Simulation summary

Formula  Space group  Method  Elastic constant C46 [GPa]
Ca5N6Si2  C2/c  r2SCAN  -11.0